- Ba3CdF8 in #221: PET-OMAD-S (machine-learned potential) conventional cell volume 212.0 Å³, number of formula units Z 1
- Sr2Ir5Zn12 in R-3m: DFT-r2SCAN volume of the unit cell (hexagonal axes) 943.4 Å³, number of formula units Z 3
- CsCdMn2Br8 in #147: r2SCAN+U+rVV10 unit-cell volume (Z = 1) 376.7 Å³, volume per atom 31.39 Å³
- Mg2Fe3Ga in #166: DFT-r2SCAN volume of the unit cell (hexagonal axes, 18 atoms) 268.3 Å³, volume per atom 14.91 Å³
- Ta4C2PCl in R-3m: r2SCAN+rVV10 cell volume V (hexagonal axes) 684.5 Å³, number of formula units Z 6
- NaSr6Ni4O15 in #155: DFT-r2SCAN unit cell volume (hexagonal axes, 78 atoms) 974.2 Å³
- cubic ScF3: DFT-r2SCAN unit cell volume (Z = 1) 65.44 Å³
- Ca2Pd3O8 in #12: DFT-r2SCAN volume of the conventional unit cell (26 atoms) 331.0 Å³
- Hf2NbSi in #123: PET-OMAD-S (machine-learned potential) unit cell volume (Z = 1) 72.70 Å³, volume per atom 18.17 Å³
- Ba5Ga2Si2 in #46: DFT-r2SCAN unit cell volume (Z = 4) 1318 Å³
- In3Ag5S4 in #8: DFT-PBEsol cell volume 598.9 Å³, number of atoms in the cell 24
- GdNiP in #194: DFT-r2SCAN volume of the unit cell (Z = 4) 207.0 Å³
- Ta3Mo in I4/mmm: EAM (force field) cell volume 276.8 Å³, number of formula units Z 4, volume per atom 17.30 Å³
- Pb4S3Se in Pmmm: HISS+SOC volume of the conventional unit cell 214.4 Å³, number of formula units Z 1, volume per atom 26.80 Å³
- Sb4Se3SI4 in #6: SevenNet-0+D3(BJ) (machine-learned potential) conventional cell volume 388.1 Å³, number of atoms in the cell 12
- Re2WTaTe8 in #6: PBE+D3(BJ) cell volume (12 atoms) 293.6 Å³
- Sc2BiAl3O9 in #65: MACE-MPA-0 (machine-learned potential) unit-cell volume 307.9 Å³, number of atoms in the cell 30
- CdZn2STe2 in I-4m2: DFT-r2SCAN volume of the conventional unit cell (12 atoms) 327.5 Å³
- HfSe in #109: LAK unit cell volume 158.6 Å³, number of formula units Z 4
- rutile TiO2 in P42/mnm: DFT-PBE volume of the unit cell 64.16 Å³, number of atoms in the cell 6
- In5PAs2Sb2 in #44: SOGGA unit cell volume 593.5 Å³, number of atoms in the cell 20
- TaAl in Cmmm: PET-OMAD-S (machine-learned potential) (remark: doubtful) conventional cell volume 65.25 Å³, number of formula units Z 2, volume per atom 16.31 Å³
- C11b MoGe2: RPBE unit cell volume 93.65 Å³, number of atoms in the cell 6
- AgNb2PS10 in #15: r2SCAN+rVV10 cell volume (Z = 8) 2407 Å³, volume per atom 21.49 Å³